First-principles data

Q: What does r2SCAN give for Ba2SrAu (Cmcm)?
A: The density of states at the Fermi level with spin-orbit coupling is 0.95 per eV per atom.